DFT (PBEsol) run on ScInAl2N4 (C2/m), +1.6% biaxial strain in the (100) plane (remark: without LO-TO splitting) finished: highest zone-center phonon = 630 cm-1
r2SCAN meta-GGA run on ordered Zn0.25Mg0.75S0.75Se0.25 (No. 160), (11-20) biaxial strain, ε∥ = +1.5%, ε⊥ = 0 (remark: without LO-TO splitting) finished: highest zone-center phonon = 384 cm-1
r²SCAN+rVV10 run on Bi3InSn2Se8 (C2/m) (remark: without LO-TO splitting) finished: highest zone-center phonon = 186 cm-1
DFT (PBEsol) run on Bi1 Cu1 Se2 (No. 160) (remark: without LO-TO splitting) finished: highest zone-center phonon = 213 cm-1
PET-MAD-S 1.6 (machine-learned potential) run on Al1 C2 Mo4 Zn1 (No. 187) (remark: without LO-TO splitting) finished: highest zone-center phonon = 610 cm-1
DFT (PBEsol) run on HfNi2Si2 (I4/mmm), at 5 GPa (remark: without LO-TO splitting) finished: highest zone-center phonon = 543 cm-1
PET-OMat-S (machine-learned potential) run on Ag1 Cd2 Ga1 Se4 (No. 82) (remark: without LO-TO splitting) finished: highest zone-center phonon = 222 cm-1
MACE-MPA-0+D3(BJ) (machine-learned potential) run on ordered PbS0.25Se0.5Te0.25 (No. 115) (remark: doubtful: it relaxed to a cell whose proportions differ from the given one's by over 8%; without LO-TO splitting) finished: highest zone-center phonon = 219 cm-1